Computed values

When Eu2Sn2O7 (Fd-3m) is calculated with r²SCAN and HSE06, the electronic permittivity is 4.02, the ionic permittivity is 9.84, the refractive index is 2.01, the birefringence is 0.000, the reflectance below the gap is 0.112 and the electronic polarisability is 17.4 Å³ per formula unit.
When the Si_Zr defect in scheelite-type ZrSiO4 is calculated with DD-RSH-CAM, the transition level above valence band (+3/+2) is 1.54 eV, the transition level below conduction band (+3/+2) is 5.77 eV, the transition level above valence band (+2/0) is 2.66 eV, the transition level below conduction band (+2/0) is 4.65 eV, the transition level above valence band (0/-1) is 5.02 eV and the transition level below conduction band (0/-1) is 2.28 eV.
When Cu5O4(AsO4)2 (P-1) is calculated with r²SCAN, the mean Bader basin volume (Cu) is 8.7 Å³, the mean Bader basin volume (As) is 7.9 Å³ and the mean Bader basin volume (O) is 13.4 Å³.
We ran r²SCAN on Au2Nb (I4/mmm) (remark: metallic, and in good metals electrons carry most of the heat) and found that its bulk over shear modulus is 3.52, its longitudinal sound speed is 3.91 km/s, its transverse sound speed is 1.78 km/s, its mean sound speed is 2.00 km/s, its Debye temperature is 230 K and its minimum lattice thermal conductivity is 0.62 W/(m K).
When Y4Ni2InGe4 (C2/m) is calculated with r²SCAN, the reflectance (450 nm) is 47 %, the reflectance (550 nm) is 51 %, the reflectance (633 nm) is 51 % and the reflectance (650 nm) is 51 %.
When V3Ge (100) [Pm-3n] with a Li (100) [Im-3m] overlayer is calculated with r²SCAN+rVV10, the work of separation is 1.95 J/m², the shortest distance across is 2.55 Å and the contact potential is -1.10 eV.
We ran r²SCAN on La3SrSbSe4 (P21/m) and found that its energy of formation is -2.13 eV/atom.
We ran r²SCAN+rVV10 on VAg3Se4 (P-43m) (T = 300 K) and found that its median free path (heat carriers) is 36 nm, its median speed (heat carriers) is 1.3 km/s and its median lifetime (heat carriers) is 23 ps.
When Rh2Ca6N (P21/c) is calculated with r²SCAN, the elastic constant (C46) is -1.0 GPa.
When CuSrH2F8 (P-1) is calculated with r²SCAN, the energy above hull is 26 meV/atom, the cohesive energy is 3.62 eV/atom and the density is 3.66 g/cm³.
We ran r²SCAN on ZnAu3La2Si4 (P-4m2) and found that its mean Bader charge (La) is 1.60 e, its mean Bader charge (Au) is -1.33 e, its mean Bader charge (Zn) is 0.08 e and its mean Bader charge (Si) is 0.17 e.
When Al2Fe9V (P4/mmm) is calculated with r²SCAN, the log moment slope with log volume is 0.83 and the hydrostatic bulk modulus is 161 GPa.
We ran r²SCAN on Al5Zn12Y2 (R-3m) and found that its permittivity at 633 nm (ε1) is -10 and its permittivity at 633 nm (ε2) is 41.
We ran r²SCAN on ZnSm2BaO5 (Pnma) (T = 300 K) and found that its lattice thermal conductivity is 2.5 W/(m K), its isotopically pure lattice thermal conductivity is 2.5 W/(m K), its lattice thermal conductivity in 100 nm grains is 2.0 W/(m K), its lattice thermal diffusivity is 1.0 mm²/s, its isochoric heat capacity is 2.42 MJ/(m³ K) and its heat capacity weighted anharmonic linewidth percent of frequency is 3.7.
We ran HSE06 on ordered Ga0.5Al0.5P0.5As0.5 (R3m) (-1% uniaxial deformation along [0001]) and found that its volume is 21.5 Å³/atom.
When ordered YTe0.5S0.5 (R3m) is calculated with r²SCAN+rVV10, the interband ε2 (3 eV) is 4.8 and the interband ε2 (5 eV) is 6.8.